{"compound": "Ca5Sn2Bi", "space_group": "I4/mcm", "method": "r²SCAN", "elastic constant (C11) [GPa]": 79.8, "elastic constant (C12) [GPa]": 18.9, "elastic constant (C13) [GPa]": 20.4, "elastic constant (C33) [GPa]": 50.3, "elastic constant (C44) [GPa]": 28.1, "elastic constant (C66) [GPa]": 33.8}
{"compound": "ScV2", "space_group": "P6/mmm", "method": "PBEsol", "elastic Debye temperature [K]": 387.7}
{"compound": "CuNi2AuIn2", "space_group": "Cmmm", "system": "+3% [001] uniaxial strain", "method": "SCAN+rVV10", "density of states within about 0.2 eV of the Fermi level [states/eV per atom]": 0.607}
{"compound": "Cs2UF6", "space_group": "Immm", "method": "r2SCAN+U", "field gradient Vzz (Cs) [×10²¹ V/m²]": -8.25, "field gradient's asymmetry (Cs)": 0.29, "quadrupole coupling size (Cs) [MHz]": 0.684, "highest NQR line (Cs) [MHz]": 0.145}
{"compound": "Y2Mg3Ag2", "space_group": "C2/m", "method": "r²SCAN", "elastic constant (C11) [GPa]": 83.0, "elastic constant (C12) [GPa]": 47.1, "elastic constant (C13) [GPa]": 41.2, "elastic constant (C22) [GPa]": 88.9, "elastic constant (C23) [GPa]": 45.0, "elastic constant (C33) [GPa]": 80.0}
{"compound": "Pu2SbTe", "space_group": "P4/mmm", "method": "r2SCAN+rVV10", "mean interband ε2 from 800 to 2500 nm": 14}
{"compound": "RhPd8", "space_group": "I4/mmm", "method": "r²SCAN", "elastic constant (C11) [GPa]": 294, "elastic constant (C12) [GPa]": 116, "elastic constant (C13) [GPa]": 161, "elastic constant (C33) [GPa]": 247, "elastic constant (C44) [GPa]": 94.5, "elastic constant (C66) [GPa]": 47.1}
{"compound": "ZnAlPSe", "space_group": "R3m", "method": "r²SCAN", "thermal pressure at 300 K (a) [MPa/K]": 1.3, "thermal pressure at 300 K (b) [MPa/K]": 1.3, "thermal pressure at 300 K (c) [MPa/K]": 1.4}
{"compound": "Sn2TaTe6", "space_group": "C2/m", "method": "PET-OMat-S (machine-learned potential)", "remark": "doubtful: it includes the strain energy of another functional's geometry", "formation energy [eV/atom]": -0.18}
{"compound": "LuBi3O6", "space_group": "P2_1/m", "method": "r2SCAN+U", "magnetic moment [μB/atom]": 0.00}
{"compound": "InSb3Se6", "space_group": "P2_1/m", "method": "r2SCAN+rVV10", "electron density of states mass [m_e]": 0.44, "effective density of conduction states at 300 K [per cm³]": 7.3e+18, "distance to the next conduction band [eV]": 0.14, "hole mass [m_e]": 0.45, "hole density of states mass [m_e]": 0.69, "effective density of valence states at 300 K [per cm³]": 1.4e+19}
{"compound": "LiAg4In3", "space_group": "P-1", "method": "r²SCAN", "magnetic moment [μB/atom]": 0.00}
{"compound": "Rb2AgBiCl6", "space_group": "Fm-3m", "system": "lattice parameters set to Cs2AgBiCl6 values", "method": "mBJ", "calculated band gap [eV]": 2.72}
{"compound": "Sc2NiCu", "space_group": "P4/mmm", "method": "r²SCAN", "states at the Fermi level per eV per atom of its element (Sc 3d)": 0.71, "states at the Fermi level per eV per atom of its element (Ni 3d)": 0.46, "states at the Fermi level per eV per atom of its element (Cu 3d)": 0.13}
{"compound": "Cs2NaGdF6", "space_group": "Fm-3m", "method": "r²SCAN", "site moments (Gd) [μB]": 6.83}
{"compound": "Mg4Sc4CoNi", "space_group": "Cmmm", "method": "HSE06", "calculated band gap [eV]": 0.00}